DFT results

| Compound | Symmetry | Case | Theory | Harmonic heat capacity at 298 K by a learned potential [J/(mol K)] |
|---|---|---|---|---|
| ThRu2 | Fd-3m | - | PET-MAD, harmonic, at constant volume, on a structure that the potential relaxed and DFT didn't | 72.9 |
| LiGdReH6 | F-43m | element: H | a learned potential, harmonic, at constant volume, on a structure that the potential relaxed and DFT didn't | 125.1 |